First-principles data

According to r2SCAN+rVV10, Bi2FeCrO6 (space group R3) has a density of 8.59 g/cm³, an energy above competing phases of 13 meV/atom and a cohesive energy of 4.80 eV/atom.
According to rev-vdW-DF2, TlIF (space group C2/m) has a density of 6.42 g/cm³ and an energy above competing phases of 32 meV/atom.
According to r²SCAN, CaPtAl (space group Cmcm) has a density of 7.14 g/cm³, a cohesive energy of 4.76 eV/atom and a states at Fermi level of 0.459 per eV per atom.
According to r2SCAN+rVV10, KGaS2 (space group I-42d) has a density of 2.93 g/cm³ and a cohesive energy of 3.71 eV/atom.
According to r²SCAN, Hf2Zr3Si5 (space group Cmcm) has a density of 7.40 g/cm³, an energy above competing phases of 2 meV/atom, a cohesive energy of 6.24 eV/atom and a states at Fermi level of 0.23 per eV per atom.
According to r²SCAN, CaZnIn (space group P63/mmc) has a density of 5.12 g/cm³, a cohesive energy of 2.43 eV/atom and a states at Fermi level of 0.339 per eV per atom.
At the r2SCAN+U level, ScWO4 (space group Cmmm) shows a density of 6.93 g/cm³.
According to r²SCAN, SmCrSe3 (space group Pnma) has a density of 6.77 g/cm³.